Computed values

crystal	method	remark	normal stiffness [GPa/nm]
SnSe homobilayer	r2SCAN+rVV10	this method failed a lab check: normal stiffness	94.3